Simulation summary

We ran HSE06 hybrid DFT on migration of the Bi_C–V_C pair in C (space group Fd-3m, #227) (diamond-cubic, singly negative) (remark: r2SCAN's barrier changed by -0.99 eV from the smaller supercell to the larger, so it may not be converged in the cell's size) and found that its three-dimensional migration energy is 10.65 eV and its max. ETS over solute jumps is 10.65 eV.
When Cu_i migration in Cu5Mg4Zn (space group P4/mmm, #123) (path: the easiest) is calculated with r²SCAN on a learned potential's paths, the migration barrier Em is 0.14 eV.
We ran HSE06 hybrid DFT on Zr_i migration in GaP (zinc-blende, singly positive, unpaired electrons: 3) (remark: If the spin changes on the way, to 1 unpaired electrons, the barrier in r2SCAN could be as low as 1.49 eV; If the spin changes on the way, to 1 unpaired electrons, the barrier in HSE06 could be as low as 1.59 eV) and found that its three-dimensional diffusion barrier is 2.46 eV.
We ran HSE06 hybrid DFT on O migration by the interstitial mechanism in ZnS (space group F-43m) (zinc-blende, charge -2) and found that its three-dimensional migration energy is 1.74 eV.